DFT results

At the r2SCAN level, monoclinic La2Pd2Pt4Ga in C2 shows a formation energy of -1.0 eV atom⁻¹.
According to PBEsol, tetragonal MgAg2SnS4 in I-4 has a formation energy of -0.5 eV atom⁻¹.
According to r2SCAN+U+rVV10, zinc-blende CoO in F-43m has a formation energy of -1.2 eV atom⁻¹. Experimentally, CoO (cubic, Fm-3m) has a formation enthalpy of -239.3 kJ/mol (298 K).
At the r2SCAN level, cubic VPtAl in F-43m shows a formation energy of -0.7 eV atom⁻¹.
According to r2SCAN, Na2Sr6Ir in Fm-3m has a formation energy of -0.1 eV atom⁻¹.
According to HSE06, orthorhombic W2Nb2CN3 in Amm2 (remark: doubtful: it includes the strain energy of another functional's geometry) has a formation energy of -0.7 eV atom⁻¹.
At the r2SCAN level, orthorhombic MgAlGaO4 in Cmc21 shows a formation energy of -2.7 eV atom⁻¹.
At the r2SCAN+rVV10 level, KBSe3 in Cc shows a formation energy of -0.6 eV atom⁻¹.
At the r2SCAN level, hexagonal Ni3ZnGaGe in P-6m2 shows a formation energy of -0.3 eV atom⁻¹.
At the r2SCAN level, Li7H5O in Cmcm shows a formation energy of -0.8 eV atom⁻¹.
At the r2SCAN level, tetragonal Sc3CoRh2 in P4/mmm shows a formation energy of -0.8 eV atom⁻¹.
At the r2SCAN level, rhombohedral K4Ag3SnF14 in R-3m shows a formation energy of -2.3 eV atom⁻¹.